{"formula": "monoclinic NpH2F4", "sg": "P2/m, #10", "xc": "r2SCAN+rVV10", "smallest hydrogen–hydrogen separation d_min [angstrom]": 0.74, "dNN(Np–F) [angstrom]": 2.20}
{"formula": "K2Ag2SiS4", "sg": "Fddd", "xc": "r²SCAN", "CBM effective mass [m_0]": 0.35}
{"formula": "monoclinic In2Sn2S3", "sg": "C2/c, #15", "xc": "r2SCAN+rVV10", "absorption cross section per unit volume of a small sphere in water from 400 to 700 nm [μm²/μm³]": 10, "absorption cross section per unit volume of a small sphere in water from 700 to 1350 nm [μm²/μm³]": 2.5}
{"formula": "monoclinic Ba6OSe3S2", "sg": "C2/m, #12", "case": "holes", "xc": "HSE06 + spin-orbit coupling", "300 K Seebeck coefficient when doped to 1e+18 carriers per cubic centimeter [uV/K]": 492, "300 K Seebeck coefficient when doped to 1e+19 carriers per cubic centimeter [uV/K]": 301, "300 K Seebeck coefficient when doped to 1e+20 carriers per cubic centimeter [uV/K]": 150, "300 K Seebeck coefficient when doped to 1e+21 carriers per cubic centimeter [uV/K]": 72}
{"formula": "tetragonal AgAlGeSe4", "sg": "I-4, #82", "xc": "r2SCAN+rVV10", "K0 [GPa]": 41}
{"formula": "trigonal Y3Bi2Se", "sg": "P-3m1, #164", "xc": "r2SCAN+rVV10", "average Bader volume of Y [Å^3]": 17.1, "average Bader volume of Bi [Å^3]": 43.0, "average Bader volume of Se [Å^3]": 34.1}
{"formula": "monoclinic BiNi2BP2O10", "sg": "P2_1/m, #11", "case": "neutral P vacancy, at the P-rich extreme", "xc": "r2SCAN+U", "defect formation energy [eV]": 12.30}
{"formula": "monoclinic SrGeO3", "sg": "C2/c, #15", "case": "evaluated at temperature T = 300 K", "xc": "r²SCAN", "frequency at 50% cumulative lattice thermal conductivity for 100 nm grains [cm-1]": 69, "frequency at 90% cumulative lattice thermal conductivity for 100 nm grains [cm-1]": 359}